DFT (r2SCAN) run on Ta2ZrN3 (space group P63/mmc) finished: unit-cell volume = 135.3 Å³, number of atoms in the cell = 12
revPBE+D3(BJ) run on ordered GaSe0.5S0.5 (space group P-3m1) finished: cell volume V (8 atoms) = 183.0 Å³
DFT (r2SCAN) run on AuBiOSe (space group Cmme) finished: volume of the unit cell (Z = 4) = 314.5 Å³
DFT (r2SCAN) run on Zr2Au3In3 (space group P-4m2) finished: conventional cell volume (Z = 1) = 160.6 Å³, volume per atom = 20.07 Å³